At the PBEsol level, CuAl2S3Br in No. 8 shows a volume of the unit cell (Z = 2) of 293.3 Å³ and a volume per atom of 20.95 Å³.
At the PBE+D3(BJ) level, TiSSe in No. 187 shows a unit-cell volume of 234.8 Å³ and a number of formula units Z of 4.
At the PBEsol level, Pt3Cu4Al5 in Cmm2 shows a unit cell volume of 336.2 Å³ and a number of atoms in the cell of 24.
At the PET-MAD-S 1.6 (machine-learned potential) level, Y2Ru2Zn in No. 71 shows a unit cell volume (10 atoms) of 201.0 Å³.
At the PET-MAD-S 1.6 (machine-learned potential) level, ScTaAlAs in No. 6 shows a unit cell volume of 139.6 Å³ and a number of formula units Z of 2.
According to PBEsol, silver aluminate in No. 122 has a volume of the conventional unit cell of 200.5 Å³, a number of formula units Z of 4 and a volume per atom of 12.53 Å³.
At the PBE level, Hf2CN in No. 123 shows a unit cell volume of 48.38 Å³ and a number of atoms in the cell of 4.
According to PET-OMat-S (machine-learned potential), SrMgSe2 in R-3m has a cell volume (hexagonal axes, 12 atoms) of 309.4 Å³ and a volume per atom of 25.79 Å³.
According to r2SCAN+rVV10, In2SiTe5 in No. 17 has a conventional cell volume of 1115 Å³, a number of atoms in the cell of 32 and a volume per atom of 34.85 Å³.
At the r²SCAN level, KCu3S2 in No. 12 shows a unit cell volume of 425.5 Å³, a number of atoms in the cell of 24 and a volume per atom of 17.73 Å³.
At the r²SCAN level, ScHfCo2 in No. 123 shows a conventional cell volume of 62.82 Å³ and a number of atoms in the cell of 4.
At the r2SCAN+rVV10 level, Sc3TiMnP5 in R3m shows a unit cell volume (hexagonal axes) of 514.2 Å³ and a number of formula units Z of 3.
According to MS2, A15 V3Sn in No. 223 has a unit cell volume of 119.5 Å³ and a number of formula units Z of 2.
According to r2SCAN+rVV10, GaSe in P-6m2 has a volume of the unit cell of 196.2 Å³, a number of atoms in the cell of 8 and a volume per atom of 24.52 Å³.
According to r²SCAN, Ba2Au4In3Ge in No. 115 has a cell volume of 256.1 Å³ and a number of formula units Z of 1.
According to LDA, Ca2SnTe3 in No. 12 has a unit cell volume of 367.6 Å³ and a number of formula units Z of 2.
At the PBE level, orthorhombic MgGeN2 in Pna21 shows a unit cell volume (16 atoms) of 193.0 Å³.
At the rigid-ion Morse (force field) level, SnGeSiO6 in No. 3 shows a unit-cell volume (9 atoms) of 161.9 Å³.
At the PBE level, Rb2AgCuF6 in No. 225 shows a volume of the unit cell of 638.0 Å³ and a number of atoms in the cell of 40.
According to r2SCAN+rVV10, chalcopyrite cadmium tin phosphide has a volume of the conventional unit cell (Z = 4) of 403.2 Å³.
At the PBEsol level, Ga2AlNP2 in No. 44 shows a unit cell volume of 199.2 Å³, a number of formula units Z of 2 and a volume per atom of 16.60 Å³.
At the r2SCAN+U level, Li5Ni8Al5O18 in No. 6 shows a unit-cell volume (Z = 1) of 317.9 Å³.
At the r²SCAN level, alpha-quartz germanium dioxide shows a cell volume (9 atoms) of 122.3 Å³.
At the r²SCAN level, Rb3AgO in No. 221 shows a unit cell volume of 173.9 Å³ and a number of atoms in the cell of 5.
According to HSE06, SrAg2S2 in No. 141 has a unit cell volume of 486.0 Å³ and a number of formula units Z of 4.
According to EAM (force field), W2Ag in I4/mmm (remark: doubtful: it relaxed to a cell whose proportions differ from the given one's by over 8%) has a unit-cell volume of 106.7 Å³ and a number of formula units Z of 2.
According to PET-OMat-S (machine-learned potential), Ge4Si3C in No. 156 has a conventional cell volume (Z = 1) of 154.5 Å³.
According to r2SCAN+U, Mg4FeO5 in No. 166 has a volume of the conventional unit cell (hexagonal axes) of 284.4 Å³, a number of atoms in the cell of 30 and a volume per atom of 9.480 Å³.
At the LDA level, Cr3Si-type Zr3Hg shows a cell volume V (Z = 2) of 163.2 Å³.
At the PET-OMat-S (machine-learned potential) level, Mg2Co3CuO6 in No. 6 (remark: not the ground state) shows a volume of the unit cell of 118.2 Å³ and a number of formula units Z of 1.
According to LDA, cristobalite-type BPO4 in I-4 has a unit cell volume of 123.0 Å³, a number of formula units Z of 2 and a volume per atom of 10.25 Å³.
According to r²SCAN, GeReSi17N30H11 in No. 1 has a unit cell volume (60 atoms) of 616.8 Å³.